DFT-LDA gives B20 FeGe a unit cell volume (8 atoms) of 93.44 Å³.
r²SCAN predicts that Fe3NiAs8 (P2/m) has a unit cell volume of 186.5 Å³ and a number of formula units Z of 1.
HSE gives OsPt4 (#87) a unit cell volume of 147.8 Å³, a number of formula units Z of 2 and a volume per atom of 14.78 Å³.
PBEsol+SOC gives RbLi2Bi (Pmmn) a unit cell volume (8 atoms) of 244.3 Å³.